Computed values

tetragonal Ag2AuTi [No. 139]
functional: HSEsol
conventional cell volume (8 atoms): 132.4 Å³

Zn3HfZr5N9 [Cm]
functional: r2SCAN meta-GGA
unit cell volume (Z = 2): 439.2 Å³
volume per atom: 12.20 Å³

hexagonal NaRh6Si4 [No. 187]
functional: r2SCAN meta-GGA
unit-cell volume (11 atoms): 156.0 Å³

TiW5Si4 [P4/mmm]
functional: r²SCAN+D3(BJ)-ATM
unit cell volume (10 atoms): 143.3 Å³
volume per atom: 14.33 Å³

trigonal MgS4Se2Zn5 [No. 156]
functional: DFT (PBEsol)
volume of the conventional unit cell: 249.0 Å³
number of formula units Z: 1

tetragonal Hf5N4 [No. 87]
functional: r2SCAN meta-GGA
unit cell volume: 230.9 Å³
number of atoms in the cell: 18

monoclinic Se8Sn2TiW [No. 12]
functional: MACE-MPA-0 (machine-learned potential)
cell volume: 621.2 Å³
number of formula units Z: 2

orthorhombic O6Pb2SnZr [No. 25]
functional: vdW-DF-cx
unit-cell volume: 143.7 Å³
number of formula units Z: 1